Computed values

Ta3WRu2 (space group Imma) by r2SCAN -> plasma frequency 3.42 eV, rms Fermi velocity 3.50 ×10⁵ m/s, resistivity times mean free path 17.2 ×10⁻¹⁶ Ω m², lowest plasma frequency 2.85 eV, highest plasma frequency 3.92 eV, resistivity times mean free path along best axis 12.5 ×10⁻¹⁶ Ω m²